Simulation summary

Ba2YbSbO6 (Fm-3m) by DFT (r2SCAN) => magnetic moment 0.10 μB per atom
Tl₂ZnFeF₆ (Immm) by r2SCAN+U => magnetic moment 0.00 μB per atom
Sr₂Mo₂O₅N (Pmmm) by r2SCAN+U => magnetic moment 0.00 μB per atom
MgNiO2 (P4/mmm) by r2SCAN+U => magnetic moment 0.00 μB per atom
VCoSb (F-43m), spins up-up-down-down by DFT (LDA) => magnetic moment 0.00 μB per atom; vs experiment: VCoSb (C1b, F-43m): saturation moment per atom = 0.06 μB (annealed at 850 C, weak itinerant ferromagnet, static magnetization)
MnW₃Fe₂B₄ (Amm2) by TM => magnetic moment 0.56 μB per atom
ordered Rb₀.₅Na₀.₅LuO₂ (P6̄m2) by DFT (r2SCAN) => magnetic moment 0.00 μB per atom
Zr3CrSi4C8 (P1) by DFT-PBEsol => magnetic moment 0.03 μB per atom
CrRu₅Al₄ (P4/mmm) by DFT (r2SCAN) => magnetic moment 0.00 μB per atom
Ba₂TaVS₆ (C2/m) by DFT (r2SCAN) => magnetic moment 0.00 μB per atom
Zr₂TaC₃ (C2/m) by DFT (r2SCAN) => magnetic moment 0.00 μB per atom
Sc₄Ni₂Tl₅ (P2/m) by DFT (r2SCAN) => magnetic moment 0.00 μB per atom
MnPdAl₂ (110) (P4/mmm), 8.0 Å slab by DFT (LDA) => magnetic moment 0.63 μB per atom
Fe₃IrN (Pm3̄m) by hybrid DFT (HSE06) => magnetic moment 2.00 μB per atom
tetragonal Mn2B (I4/mcm) by DFT (r2SCAN) => magnetic moment 0.02 μB per atom
Ba₆PtSb₂ (P6̄2m) by r2SCAN+rVV10 => magnetic moment 0.11 μB per atom